compound & space group & functional & maximum ρλ over the transport axes [×10⁻¹⁶ Ω m²] \\
\hline
monoclinic Al$_{3}$Au$_{7}$La$_{2}$ & P2/m, #10 & r2SCAN meta-GGA & 17.0 \\
tetragonal RuPrGe & P4/nmm, #129 & r2SCAN meta-GGA & 17.7 \\